Simulation summary

Sr2Ga3Al (space group P-6m2) by DFT (LDA) → volume 24.8 Å3/atom
SrIn2 (space group P63/mmc), electrons by HSE06+SOC → absolute Seebeck coefficient S(T = 600 K) at doping level N = 1e+18 cm⁻³ -40 μV K⁻¹, absolute Seebeck coefficient S(T = 600 K) at doping level N = 1e+19 cm⁻³ -40 μV K⁻¹, absolute Seebeck coefficient S(T = 600 K) at doping level N = 1e+20 cm⁻³ -46 μV K⁻¹, absolute Seebeck coefficient S(T = 600 K) at doping level N = 1e+21 cm⁻³ -55 μV K⁻¹
P4/mmm NbRu(110) on Cm B4C(010) by r2SCAN+rVV10 (remark: this method failed a lab check: work of separation) → interfacial work of separation 4.78 J m⁻²
hexagonal Hf3Ir2CuAl3 (space group P-62m, no. 189) by DFT-r2SCAN → principal component of the electric field gradient at the copper site 3.92 ×10²¹ V/m², EFG asymmetry (Cu) 0.00
glaserite-type K3HoV2O8, positive charge carriers (holes) by DFT-HSE06 → absolute Seebeck coefficient S(T = 600 K) at doping level N = 1e+18 cm⁻³ 821 μV K⁻¹, absolute Seebeck coefficient S(T = 600 K) at doping level N = 1e+19 cm⁻³ 623 μV K⁻¹, absolute Seebeck coefficient S(T = 600 K) at doping level N = 1e+20 cm⁻³ 425 μV K⁻¹, absolute Seebeck coefficient S(T = 600 K) at doping level N = 1e+21 cm⁻³ 227 μV K⁻¹
orthorhombic yttrium scandate (YScO3) (space group Pnma, no. 62), Cl-for-O substitution, Wyckoff position 4c at (0.44, 0.25, 0.63) by DFT-HSE06 (remark: further charges may be stable) → trap level Et − Ev (0/+1) 5.66 eV, trap depth Ec − Et (0/+1) 0.67 eV
tetragonal Th3Si2 (space group P4/mbm, no. 127) by r2SCANh → magnetization M 0.00 Bohr magnetons per atom
orthorhombic In4P3Sb (space group Amm2, no. 38), As-for-Sb substitution, 1 out of 4 by SCAN+rVV10 → calculated electronic gap between occupied and empty levels 0.170 eV